Calculated properties

Crystal & Symmetry & Method & Result \\
\hline
Nb2NiZn3 & P63/mmc & r2SCAN & average volume of niobium atoms by Bader partitioning 16.1 Å3; average volume of nickel atoms by Bader partitioning 13.8 Å3; average volume of zinc atoms by Bader partitioning 13.1 Å3 \\
AgTiHf₂ & P4/mmm & r2SCAN & average volume of hafnium atoms by Bader partitioning 20.8 Å3; average volume of titanium atoms by Bader partitioning 14.1 Å3; average volume of silver atoms by Bader partitioning 22.4 Å3 \\